Calculated properties

r2SCAN + spin-orbit coupling run on orthorhombic Ni5Pt6Zn (space group Immm) finished: magnetic anisotropy constant = 1.73 MJ/m³, magnetic anisotropy energy = 0.35 meV per magnetic atom, magnetic anisotropy field = 9.4 T, magnetic hardness parameter = 3.18, bound on the energy product = 43 kJ/m³, spin magnetisation = 0.46 T
r2SCAN + spin-orbit coupling run on rhombohedral La3MnFe8 (space group R3m) finished: magnetic anisotropy constant = 0.46 MJ/m³, magnetic anisotropy energy = 0.064 meV per magnetic atom, magnetic anisotropy field = 0.92 T, magnetic hardness parameter = 0.60, bound on the energy product = 319 kJ/m³, spin magnetisation = 1.27 T